Crystal, Space group, Case, Theory, Remark, Result
cubic V3Fe, Pm-3n, -, optB86b-vdW, doubtful, density of states within about 0.2 eV of the Fermi energy 0.791 states/eV per atom
tetragonal Fr2NaScBr2Cl4, I4/mmm, -, GGA-PBEsol, -, min. optical phonon freq. at Γ (imag. as negative) 22.77 cm⁻¹; direction-averaged optical dielectric constant 3.228; long-wavelength refractive index n_∞ averaged over polarisation directions 1.797; birefringence (n_e − n_o) 0.018
cubic NaBa4Sb3O12, Im-3m, -, r2SCAN meta-GGA, -, lattice vibrational free energy at 50 K 55 meV/atom; lattice vibrational free energy at 100 K 53 meV/atom; lattice vibrational free energy at 200 K 41 meV/atom; lattice vibrational free energy at 298 K 20 meV/atom; lattice vibrational free energy at 600 K -83 meV/atom; lattice vibrational free energy at 1000 K -275 meV/atom
orthorhombic RbAuSe, Cmcm, at 300 kelvin, r2SCAN+rVV10, -, isochoric volumetric heat capacity 1.29 MJ/(m³ K); third-order force as a percentage of the second-order force for classical thermal displacements 25